DFT results

With r2SCAN, we obtain for Ga1 Ge1 Ir2 Mn2 Ti2 (space group P-4m2) a mean Bader basin volume (Ti) of 9.6 Å³, a mean Bader basin volume (Mn) of 12.0 Å³, a mean Bader basin volume (Ir) of 21.8 Å³, a mean Bader basin volume (Ga) of 13.3 Å³ and a mean Bader basin volume (Ge) of 15.1 Å³.
With r2SCAN+rVV10, we obtain for Ba1 Cl10 Eu2 Sr2 (space group I4/mmm) a mean Bader basin volume (Ba) of 25.6 Å³, a mean Bader basin volume (Sr) of 18.7 Å³, a mean Bader basin volume (Eu) of 20.5 Å³ and a mean Bader basin volume (Cl) of 31.4 Å³.
With r2SCAN, we obtain for Ag5 S7 Si2 (space group Cc) a mean Bader basin volume (Ag) of 21.1 Å³, a mean Bader basin volume (Si) of 6.0 Å³ and a mean Bader basin volume (S) of 26.1 Å³.
Calculations on Ba14 Pt1 Sr1 (space group Amm2) with r2SCAN yield a mean Bader basin volume (Ba) of 61.5 Å³, a mean Bader basin volume (Sr) of 64.7 Å³ and a mean Bader basin volume (Pt) of 48.5 Å³.